Calculated properties

crystal & symmetry & system & method & result \\
\hline
Sc$_{3}$Ir$_{2}$ & P$\bar{3}$m1 & - & r2SCAN & small-sphere absorption in water over the 400–700 nm range 14 μm²/μm³; small-sphere absorption in water over the 700–1350 nm range 7.2 μm²/μm³ \\
C$_{7}$H$_{6}$N$_{2}$O$_{5}$ & Cc & - & r2SCAN+rVV10 shifted to the HSE06 gap & refractive index extrapolated to infinite wavelength 1.82; optical dielectric constant 3.30; n(589 nm) 1.89; double refraction at long wavelengths 0.324; birefringence value (Δn) at λ = 589 nm 0.384; Abbe number 15 \\
GaAl2Te3 & C2/m & sheet, 1 layer & r2SCAN+D3(BJ) & formation energy from the elements -0.38 eV/atom \\
Cu$_{3}$AsSe$_{3}$S & Cm & (10$\bar{1}$) face & r2SCAN & surface energy γ 0.32 J/m² \\